Calculations on Ca3Zn4Si4 (Immm) with DFT (r2SCAN) yield a volume of the conventional unit cell of 410.5 Å³ and a number of atoms in the cell of 22.